[r²SCAN+U] Sr2PaNpO6 (P2_1/c): unit-cell volume (Z = 2) = 326.6 Å³
[r²SCAN+rVV10+SOC] AlSnTe3 (P-31m): unit-cell volume (Z = 2) = 323.0 Å³, volume per atom = 32.30 Å³